DFT-HSE06 gives AgTlMnTe2 (F222, orthorhombic) a longest distance from Te to its first shell of neighbours of 2.829 Å.